Simulation summary

| Crystal | Space group | Theory | Result |
|---|---|---|---|
| Zn2SnGeN4 | Pmn21 | DFT (r2SCAN) | zz component of the Ge electric-field-gradient tensor in its principal axis system 1.25 ×10²¹ V/m²; ηQ(Ge) 0.21; magnitude of e²qQ/h at the Ge site 5.90 MHz; highest zero-field quadrupole resonance frequency of the Ge nuclei 0.980 MHz |
| CaIrCuGe2 | I-4m2 | DFT (r2SCAN) | zz component of the Ca electric-field-gradient tensor in its principal axis system -1.11 ×10²¹ V/m²; ηQ(Ca) 0.00; magnitude of e²qQ/h at the Ca site 1.09 MHz; highest zero-field quadrupole resonance frequency of the Ca nuclei 0.234 MHz; zz component of the Cu electric-field-gradient tensor in its principal axis system 2.84 ×10²¹ V/m²; ηQ(Cu) 0.00 |